DFT results

indium gallium zinc oxide (ZnInGaO₄) (R3m), conduction electrons by HSE06 + SOC => absolute Seebeck coefficient S(T = 300 K) at doping level N = 1e+18 cm⁻³ -316 μV/K, absolute Seebeck coefficient S(T = 300 K) at doping level N = 1e+19 cm⁻³ -138 μV/K, absolute Seebeck coefficient S(T = 300 K) at doping level N = 1e+20 cm⁻³ -36 μV/K